Calculated properties

At the r²SCAN+rVV10 level, Pnma FeB(110) on Fm-3m TiN(100) shows a work of separation of 1.92 J/m², a shortest interatomic distance across the interface of 2.07 Å and a V<sub>CPD</sub> of 2.03 eV.

According to r²SCAN+rVV10, BaPSe<sub>3</sub> (2L) (remark: this method failed a lab check: work of separation) has a work of separation of 0.332 J/m².

According to r²SCAN+rVV10, P21/c La2Si2O7(001) on P42/mnm MgF2(101) has a work of separation of 1.20 J/m², a shortest interatomic distance across the interface of 1.96 Å and an interface dipole of -0.29 eV.

At the r²SCAN+rVV10 level, Fm-3m TbTe(100) on Fm-3m PbSe(100) (remark: this method failed a lab check: work of separation) shows a work of separation of 0.87 J/m².